DFT results

Formula; Symmetry; Theory; Result
Ga2Al3O8; C2/m; r²SCAN; "rms displacement at 298 K (O, a) 0.072 Å; rms displacement at 298 K (O, b) 0.066 Å; rms displacement at 298 K (O, c) 0.067 Å"
monoclinic indium(III) telluride; Cc; HSE06 + SOC; "undoped Seebeck coefficient with scattering by density of states (600 K) -832 μV/K; undoped Seebeck coefficient with scattering by density of states (900 K) -553 μV/K"